Computed values

We ran r2SCAN+U on calcium copper tungsten oxide (CaCuW2O8) [No. 2] and found that its mean-field estimate of the ordering temperature is 31 K, its θCW is -40 K, its magnon bandwidth W is 18 meV, its maximum magnon propagation speed is 15 km/s and its slowest magnon speed is 1.6 km/s.
We ran r2SCAN+U on natrochalcite Cu2NaH3S2O10 and found that its mean-field estimate of the ordering temperature is 2.1 K, its θCW is 0.43 K, its magnon bandwidth W is 1.5 meV, its maximum magnon propagation speed is 0.52 km/s and its slowest magnon speed is 0.05 km/s.
We ran r²SCAN on the Sc-Fe-Cu compound Sc2FeCu [No. 123] and found that its mean-field estimate of the ordering temperature is 1030 K and its θCW is 1030 K.
We ran r²SCAN on Na3FeO3 [P21/c] and found that its mean-field estimate of the ordering temperature is 741 K, its θCW is -738 K, its magnon bandwidth W is 81 meV and its maximum magnon propagation speed is 37 km/s.